Formula	Symmetry	Theory	Remark	Volume [Å³/atom]
RuPdP	F-43m	DFT-PBEsol	-	14.1
MgNi7As2	I4/mmm	DFT-r2SCAN	-	12.6
InAu2ZnGa	P3m1	HSE03	doubtful: it relaxed to a cell whose proportions differ from the given one's by over 8%	19.9
TcAg2Zn	P4/nmm	DFT-r2SCAN	-	15.7